| compound | method | result |
|---|---|---|
| trigonal AgScSe2(10-10) with a hexagonal ZnS(0001)A [4H polytype] overlayer | r²SCAN+rVV10 | work of separation 1.13 J/m²; smallest cross-interface atomic separation 2.39 Å; interface dipole -0.995 eV |
| TiO2(100) (P42/mnm) with a tetragonal Na2HgO2(001) overlayer | r²SCAN+rVV10 | work of separation 0.333 J/m²; smallest cross-interface atomic separation 2.40 Å; interface dipole -1.72 eV |
| rhombohedral RbHoS2(0001) with a monoclinic Y2Si2O7(110) overlayer | r²SCAN+rVV10 | work of separation 0.174 J/m²; smallest cross-interface atomic separation 3.00 Å; interface dipole 0.430 eV |
| tetragonal Hf5Te4(110) with a tetragonal TaNi2(001) overlayer | r²SCAN+rVV10 | work of separation 2.30 J/m²; smallest cross-interface atomic separation 2.50 Å; ΔΦ (TaNi2 relative to Hf5Te4) 1.69 eV |